DFT results

We ran r²SCAN on Sr2ScVO6 [Fm-3m] and found that its highest-frequency O NQR line is 0.305 MHz.
When Rb₂NaMnBr₆ [Fm3̄m] is calculated with r²SCAN+U+rVV10, the highest-frequency Br NQR line is 101 MHz.